{"formula": "Pb2AcNaS4", "sg": "#22", "xc": "PBEsol", "total energy with respect to the I4/mmm-ordered phase [meV per atom]": 18.98}